Computed values

Eu3Ga8 in Immm, 151Eu Mössbauer spectrum by r²SCAN => average isomer shift relative to EuF3 -9.5 mm/s